Calculated properties

(001)-oriented orthorhombic HfPtGe surface (Pnma), d_slab = 15.3 Å / LDA (remark: doubtful: it includes the strain energy of another functional's geometry) / surface energy: 2.46 J/m²
(010)-oriented monoclinic Pb4AsI5 surface (C2/m), d_slab = 8.9 Å / HSE06 / surface energy: 0.16 J/m²